Task: estimate the rVV10 result for H3OI [R3m] (in the unit cell of H3OBr) (remark: doubtful: it relaxed to a cell whose proportions differ from the given one's by over 8%).
Answer: calculated band gap 3.85 eV

Task: estimate the DFT (r2SCAN) result for CsRbSn2O3 [R-3m] (-2.4% biaxial strain in the (10-10) plane, other dimensions held).
Answer: lowest optical phonon at the zone centre (negative if imaginary) 54.92 cm⁻¹